{"compound": "Tl3La2YSe6", "space_group": "C2/m", "method": "r2SCAN+rVV10", "field gradient Vzz (La) [×10²¹ V/m²]": 3.84, "field gradient's asymmetry (La)": 0.16, "quadrupole coupling size (La) [MHz]": 19.1, "highest NQR line (La) [MHz]": 4.09, "field gradient Vzz (Y) [×10²¹ V/m²]": 0.78, "field gradient's asymmetry (Y)": 0.60}
{"compound": "CdNa2SiO4", "space_group": "I-4, no. 82", "method": "r2SCAN", "field gradient Vzz (Cd) [×10²¹ V/m²]": -1.10, "field gradient's asymmetry (Cd)": 0.00, "field gradient Vzz (Si) [×10²¹ V/m²]": 0.53, "field gradient's asymmetry (Si)": 0.00, "field gradient Vzz (O) [×10²¹ V/m²]": 5.42, "field gradient's asymmetry (O)": 0.65}
{"compound": "AlAgSbS4", "space_group": "Imma, no. 74", "method": "r2SCAN", "field gradient Vzz (Sb) [×10²¹ V/m²]": -2.53, "field gradient's asymmetry (Sb)": 0.83, "quadrupole coupling size (Sb) [MHz]": 33.3, "highest NQR line (Sb) [MHz]": 9.06}
{"compound": "AgPtPd", "space_group": "P3m1, no. 156", "method": "r2SCAN", "field gradient Vzz (Pd) [×10²¹ V/m²]": -3.56, "field gradient's asymmetry (Pd)": 0.00, "quadrupole coupling size (Pd) [MHz]": 56.8, "highest NQR line (Pd) [MHz]": 17.0, "field gradient Vzz (Ag) [×10²¹ V/m²]": -3.63, "field gradient's asymmetry (Ag)": 0.00}